Computed values

PbAgTb (No. 186) by r2SCAN (remark: 4f levels left out) -> E_hull 0.0 meV atom⁻¹, DOS(EF) 0.13 per eV per atom, unenhanced Sommerfeld coefficient γ 0.90 mJ/(mol K²), mass per unit volume 10.58 g/cm3, heat of formation with spin-orbit effects included -0.537 eV per atom
CaFe3Ge2 (P63/mmc) by r2SCAN -> E_hull 50 meV atom⁻¹, atomization energy per atom 4.23 eV per atom, DOS(EF) 0.61 per eV per atom, unenhanced Sommerfeld coefficient γ 8.64 mJ/(mol K²), mass per unit volume 5.91 g/cm3
RhMn₂N (No. 166) by r2SCAN -> E_hull 44 meV atom⁻¹, atomization energy per atom 4.63 eV per atom, DOS(EF) 0.51 per eV per atom, unenhanced Sommerfeld coefficient γ 4.76 mJ/(mol K²), mass per unit volume 8.13 g/cm3
Al₃PdSr (No. 107) by r2SCAN -> E_hull 27 meV atom⁻¹, atomization energy per atom 3.89 eV per atom, DOS(EF) 0.40 per eV per atom, unenhanced Sommerfeld coefficient γ 4.75 mJ/(mol K²), mass per unit volume 4.37 g/cm3